DFT results

With the study of a defect (r²SCAN, against HSE06's band edges), we obtain for a native O interstitial (O_{i}) in wurtzite ZnO (space group P63mc) a defect formation energy for a midgap Fermi level, minimized over the allowed atomic chemical potentials of 3.05 eV.

Calculations on H at an interstitial site (H_{i}) in CdZn2BeTe4 (cadmium zinc beryllium telluride) (space group Pmc21) with the study of a defect (r²SCAN+rVV10, against HSE06's band edges) yield a defect formation energy for a midgap Fermi level, minimized over the allowed atomic chemical potentials of 1.68 eV.

With the study of a defect (r²SCAN+rVV10, against HSE06's band edges), we obtain for H at an interstitial site (H_{i}) in Mg3AsP (space group P3m1) a defect formation energy for a midgap Fermi level, minimized over the allowed atomic chemical potentials of 1.73 eV.